Computed values

* PdNiAuZn (P42/mmc): GGA-PBEsol (remark: doubtful: the cells may differ in a second way, such as a distortion that only some of them made, so their differences needn't come from the stated change) unit cell volume (8 atoms) 109.8 Å³
* CdI2 (R-3m, #166): r2SCAN+rVV10 unit cell volume (hexagonal axes) 324.0 Å³, number of atoms in the cell 9, volume per atom 36.00 Å³
* P (Cmce, #64): PBE+D3(BJ) volume of the conventional unit cell 141.0 Å³, number of atoms in the cell 8, volume per atom 17.62 Å³
* TaTiB2 (R-3m, #166): GGA-PBE unit cell volume (hexagonal axes) 142.7 Å³, number of formula units Z 3
* Ge2Si (Pmn21): GFN1-xTB (tight binding) conventional cell volume (12 atoms) 282.3 Å³, volume per atom 23.53 Å³
* InLaCa2N (P4/mmm, #123): HISS unit-cell volume (5 atoms) 126.4 Å³
* InAgS2 (Pmn2_1, #31): r²SCAN volume of the unit cell 199.5 Å³, number of formula units Z 2
* Sc3RhAl3Sn2 (P-62m): LDA volume of the conventional unit cell 168.0 Å³, number of formula units Z 1
* Al2AgCuS2Te2 (P1, #1): GAM unit cell volume (Z = 1) 206.3 Å³
* UGe3 (Pm-3m): GGA-PBEsol unit cell volume 70.98 Å³, number of formula units Z 1
* Ga5NPAs3 (Cm, #8): GFN1-xTB (tight binding) conventional cell volume (20 atoms) 420.4 Å³
* Lu5Se4S (I4/mmm): SOGGA11 unit cell volume 440.2 Å³, number of formula units Z 2, volume per atom 22.01 Å³
* Ag2Au9Ga (P4/mmm): r²SCAN volume of the conventional unit cell 207.8 Å³, number of atoms in the cell 12, volume per atom 17.32 Å³
* CaSrCrSnO6 (F-43m): GAM cell volume V 504.8 Å³, number of formula units Z 4
* HgLi2SiS3Se (Cc, #9): HSE06 volume of the conventional unit cell 697.0 Å³, number of formula units Z 4, volume per atom 21.78 Å³
* Sn8AuCo (C222, #21): r²SCAN volume of the unit cell 473.9 Å³, number of formula units Z 2
* HfZrNbN3 (P63mc): OFR2 cell volume V (12 atoms) 135.3 Å³
* ZnPt2Mg3Si2 (P3m1, #156): HISS+SOC cell volume (8 atoms) 128.8 Å³
* HgCuSeCl (Pbam, #55): r2SCAN+rVV10 cell volume (Z = 4) 373.9 Å³
* Ga2AlN3 (I-4m2): MACE-MPA-0+D3(BJ) (machine-learned potential) volume of the unit cell 132.9 Å³, number of atoms in the cell 12, volume per atom 11.07 Å³
* VLaN3 (P2_1/c, #14): r²SCAN unit cell volume (20 atoms) 303.8 Å³, volume per atom 15.19 Å³
* Ba2S3 (Cmc2_1, #36): GGA-PBEsol unit cell volume 564.5 Å³, number of atoms in the cell 20, volume per atom 28.23 Å³
* Co2SrGe2 (I4/mmm, #139): GGA-PBE volume of the unit cell (10 atoms) 178.4 Å³
* PbSiF6 (C2/c, #15): r2SCAN+rVV10 cell volume V 384.3 Å³, number of formula units Z 4
* Co2Fr3Cl8 (R-3m, #166): r2SCAN+U+rVV10 conventional cell volume (hexagonal axes) 1276 Å³, number of atoms in the cell 39
* PtCs2C2 (P-3m1, #164): GGA-PBE unit cell volume (5 atoms) 150.8 Å³
* ZnCaK2STe2 (Cm, #8): PBEsol+D3(BJ) unit-cell volume 423.0 Å³, number of atoms in the cell 14
* Nd2MoO4(SeO3)2 (P-1): r²SCAN unit cell volume 438.6 Å³, number of formula units Z 2
* Pd (Fd-3m, #227): r²SCAN conventional cell volume 380.1 Å³, number of atoms in the cell 24
* CVMo (P2/m, #10): r2SCAN+SOC unit cell volume 69.88 Å³, number of atoms in the cell 6
* In3Cu2Sr (P6/mmm, #191): r²SCAN cell volume V (6 atoms) 131.9 Å³
* Sc2RuGa8 (P4/mmm): r²SCAN unit cell volume (11 atoms) 185.4 Å³